Task: estimate the HSEsol result for Cs3SbS3 in P213.
Answer: magnetic moment per formula unit 0.00 μB

Q: What does DFT (r2SCAN) give for Zn<sub>2</sub>PdO<sub>3</sub> in P4<sub>2</sub>/mmc?
A: The M<sub>tot</sub> per f.u. is 0.00 μB.

Task: estimate the r²SCAN+U result for Sr<sub>2</sub>NiUO<sub>6</sub> in R-3.
Answer: total magnetic moment 0.00 μB per formula unit

Q: What does r²SCAN+rVV10 give for Ra<sub>3</sub>As<sub>2</sub>S<sub>8</sub> in P2<sub>1</sub>/c?
A: The magnetic moment is 0.00 μB/formula unit.

Q: What does DFT (LDA) give for HfZrV<sub>2</sub>N<sub>4</sub> in P4/mmm?
A: The total magnetic moment is 0.00 μB/formula unit.

Task: estimate the DFT (r2SCAN) result for ScTa<sub>3</sub>Ru<sub>4</sub> in Pmmm.
Answer: net moment 0.69 μB/formula unit

Task: estimate the TASK result for Pt<sub>4</sub>Ni in I4/m.
Answer: net moment 2.68 μB/formula unit

Task: estimate the r²SCAN+U result for La<sub>3</sub>CuMn<sub>4</sub>O<sub>12</sub> in R32.
Answer: magnetic moment per formula unit 14.0 μB

Task: estimate the DFT (PBEsol) result for Zr(SO<sub>4</sub>)<sub>2</sub> in P-3m1.
Answer: net magnetic moment 0.00 μB/formula unit

Q: What does DFT (r2SCAN) give for Hg<sub>2</sub>NiTeO<sub>6</sub> in R-3?
A: The magnetic moment per formula unit is 0.00 μB.

Task: estimate the PBEsol+SOC result for UMn2Sn2 in I4/mmm (remark: not the ground state).
Answer: total spin moment 6.69 μB/formula unit

Q: What does DFT (PBEsol) give for lacunar spinel V<sub>4</sub>GaSe<sub>8</sub> in F-43m?
A: The magnetic moment is 4.99 μB per formula unit.

Task: estimate the vdW-DF-cx result for NbMoF<sub>6</sub> in P4/mmm (remark: other calculations of this phase find no net moment).
Answer: magnetic moment 3.36 μB per formula unit

Task: estimate the DFT (PBE) result for ilmenite-type NaMgCl<sub>3</sub>.
Answer: total magnetic moment 0.00 μB per formula unit

Task: estimate the r²SCAN+U result for Sm<sub>2</sub>Cu<sub>3</sub>O<sub>6</sub> in C2/m (remark: 4f moments left out).
Answer: total spin moment 0.00 μB per formula unit

Q: What does DFT (LDA) give for NaMnF<sub>3</sub> in Pm-3m (remark: not the ground state)?
A: The total spin moment per formula unit is 5.0 μB.

Q: What does DFT (PBEsol) give for Hf7CrZn4N4 in Cm (remark: another spin order may be lower)?
A: The net moment is 1.01 μB/formula unit.

Q: What does r²SCAN+rVV10 give for Ca<sub>2</sub>PbO<sub>3</sub> in P2<sub>1</sub>/m?
A: The net moment is 0.00 μB/formula unit.

Task: estimate the r²SCAN+rVV10 result for CsCe<sub>2</sub>CuS<sub>4</sub> in Cmcm.
Answer: magnetic moment 1.00 μB/formula unit

Q: What does DFT (r2SCAN) give for Cu<sub>2</sub>ZnGa in P4/nmm?
A: The total magnetic moment per formula unit is 0.00 μB.

Q: What does BLYP give for IrPdO<sub>4</sub> in Cmmm?
A: The total magnetic moment is 0.21 μB per formula unit.

Q: What does DFT (PBEsol) give for MnBe in Pm-3m?
A: The total spin moment is 2.4 μB/formula unit.

Q: What does DFT (r2SCAN) give for CuAl2O4 in Fd-3m?
A: The magnetic moment is 1.00 μB per formula unit.

Q: What does DFT (LDA) give for BaSrMn<sub>2</sub>Sn<sub>2</sub>Sb<sub>2</sub> in Amm2 (remark: another spin order may be lower)?
A: The net moment per formula unit is 7.40 μB.

Task: estimate the DFT (LDA) result for GdPt3Ge in P4mm (remark: other calculations of this phase find no net moment).
Answer: M<sub>tot</sub> per f.u. 6.96 μB

Task: estimate the r²SCAN+U result for MgV<sub>2</sub>O<sub>6</sub> in Pbcn.
Answer: total magnetic moment 0.00 μB per formula unit

Q: What does DFT (r2SCAN) give for Hf<sub>2</sub>Ga<sub>2</sub>N in P1?
A: The total spin moment is 0.00 μB/formula unit.

Task: estimate the SOGGA result for GdAgO<sub>2</sub> in R-3m (remark: other calculations of this phase find no net moment).
Answer: total spin moment 7.0 μB/formula unit

Q: What does DFT (r2SCAN) give for HgAl<sub>2</sub>S<sub>4</sub> in I-4?
A: The magnetic moment is 0.00 μB per formula unit.

Task: estimate the r²SCAN+rVV10 result for Fr4CuGaTe4 in I222.
Answer: net moment 0.00 μB/formula unit

Task: estimate the optB86b-vdW result for L12 Mn<sub>3</sub>Ge (remark: other calculations of this phase find no net moment).
Answer: magnetic moment 5.05 μB per formula unit

Q: What does r²SCAN+rVV10 give for HfSeI<sub>2</sub> in Pnma?
A: The net moment per formula unit is 0.00 μB.